Calculated properties

Task: estimate the r2SCAN result for Mn2ZrHf3 (P4/mmm).
Answer: magnon bandwidth 230 meV and fastest magnon speed 33 km/s

Task: estimate the r2SCAN result for CaFeSi2 (P21/m).
Answer: magnon bandwidth 262 meV and fastest magnon speed 60 km/s